{"formula": "ordered Hf0.25Zr0.75O2", "sg": "I-42m", "case": "Cl atom occupying an O lattice site, 8i, frac. coords. 0.25 0.25 0.85, growth conditions minimizing the defect's E_form", "xc": "r²SCAN with HSE06 band edges", "formation energy with Fermi level in mid gap [eV]": 1.29}
{"formula": "LaAl0.5Y0.5O3/potassium niobate interface (substrate: LaAl0.5Y0.5O3(001))", "xc": "a dielectric-dependent hybrid + spin-orbit coupling", "hole barrier from the first layer into the second [eV]": -0.207, "computed first layer's gap [eV]": 6.715, "computed second layer's gap [eV]": 2.857}
{"formula": "Cu5TiSc4", "sg": "P4/mmm", "xc": "DFT (r2SCAN)", "magnetisation [T]": 0.085, "spin polarisation at Fermi level [%]": 7}
{"formula": "Al5P2AsN2", "sg": "I-4m2", "case": "at 3 GPa", "xc": "DFT-LDA", "static dielectric constant": 12.3}